| Compound | Space group | Functional | Remark | Magnetic moment [μB per formula unit] |
|---|---|---|---|---|
| intermetallic MnPd5 | C2/m | r²SCAN | not the ground state | 5.68 |
| Ti3Ni2IrAl3 | P-62m | r²SCAN | - | 1.69 |
| Co3(AsO4)2 (cobaltous arsenate) | R-3m | r²SCAN+U | - | 0.00 |
| B20 CoSi | P213 | DFT-LDA | - | 0.00 |
| Nd5CdTe4 (neodymium cadmium telluride) | I4/m | r²SCAN+rVV10 | 4f moments left out | 0.00 |
| CoPaO4 | P4/nbm | r²SCAN+U | - | 0.00 |
| BiHfIrO6 | P-31c | r²SCAN | - | 2.00 |
| Li2RhNpO6 | P21/c | r²SCAN | - | 0.00 |
| Cs5NaAs2 (cesium sodium arsenide) | R-3m | r²SCAN+rVV10 | - | 0.00 |
| SrCd2P2 (strontium cadmium phosphide) | P-3m1 | HSE | - | 0.00 |
| Sr2Cr5C4 | C2/m | GGA-PBE | - | 0.00 |
| CaMnF6 (calcium manganese fluoride) | Fm-3m | PBEsol+U | other calculations of this phase find no net moment | 3.00 |
| intermetallic Mn3Ga | P6_3/mmc | HSE | not the ground state; doubtful: the cells may be in different spin or electronic states, so their differences needn't come from the stated change | 9.91 |
| ZrTa2C2 (zirconium tantalum carbide) | R-3m | r²SCAN | - | 0.00 |
| MnFe2Si3 (manganese iron silicide) | Cmmm | BEEF-vdW | - | 4.38 |
| Al2V4O9 (aluminum vanadium oxide) | C2/c | r²SCAN+U | the magnetic order is undecided | 0.00 |
| SrPt2Si (strontium platinum silicide) | R-3m | r²SCAN | - | 0.00 |
| KBi2Br7 (potassium bismuth bromide) | P-1 | HSEsol | - | 0.00 |
| MoCoGa8 | Pm-3m | r²SCAN | - | 0.00 |
| InS (indium(II) sulfide) | P4_12_12 | r²SCAN+rVV10 | - | 0.00 |
| Ti3Ru | Fm-3m | r²SCAN+SOC | other calculations of this phase find no net moment | 2.85 |
| Ba3TiO5 | I4/mcm | r²SCAN | - | 0.00 |
| MgCo7O8 (magnesium cobalt oxide) | P3m1 | GGA-PBE | not the ground state | 20.94 |
| U2Ir2Sn | P4/mbm | r²SCAN | other calculations of this phase find no net moment | 3.83 |